Computed values

compound  symmetry  system  theory  remark  result
NdGa2Al2  I4/mmm  -  DFT-r2SCAN  -  √⟨u²⟩ per Cartesian component for Nd at 298 K 0.092 Å; √⟨u²⟩ per Cartesian component for Ga at 298 K 0.094 Å; √⟨u²⟩ per Cartesian component for Al at 298 K 0.098 Å
melt-quenched amorphous InSeS (atomic ratio In:Se:S = 15:66:19)  -  -  r²SCAN+rVV10  a learned potential made the glass  harmonic heat capacity at 100 K 0.230 J g⁻¹ K⁻¹; harmonic heat capacity at 150 K 0.273 J g⁻¹ K⁻¹; harmonic heat capacity at 200 K 0.294 J g⁻¹ K⁻¹; harmonic heat capacity at 250 K 0.306 J g⁻¹ K⁻¹; harmonic heat capacity at 300 K 0.313 J g⁻¹ K⁻¹; harmonic heat capacity at 400 K 0.320 J g⁻¹ K⁻¹
PbEu(OH)2Br2  Cm  -  DFT-r2SCAN  -  CBM effective mass 0.78 m₀
Zn3Te2Se  Cc  -  DFT-HSE06  -  calculated min. direct gap 2.22 eV
CsIn2Sn2Br7  Imm2  -  r²SCAN+rVV10  -  formation energy -0.97 eV per atom
Ba2AuIn  P4/mmm  -  DFT-r2SCAN  -  real dielectric function ε1(633 nm) -4.5; optical dielectric constant (imaginary part, 633 nm) 11
M'-lutetium tantalate  -  vacancy on the Lu sublattice, in the growth that favours it most  r²SCAN with HSE06 band edges  further charges may be stable  defect formation enthalpy with the Fermi energy at midgap 1.93 eV
Mn2Fe2NiIrGa2  P-4m2  -  DFT-r2SCAN  -  largest magnetic moment from the spin density integrated over an atomic sphere 3.35 μ_B